Computed values

DFT (r2SCAN) run on FeNi7 [P4/mmm, #123], neutral nickel-on-iron antisite defect (Ni_Fe), 32-atom host supercell finished: mean radial displacement of the defect's first coordination shell (positive outward) = -0.005 Å, maximum change in position of a host atom = 0.012 Å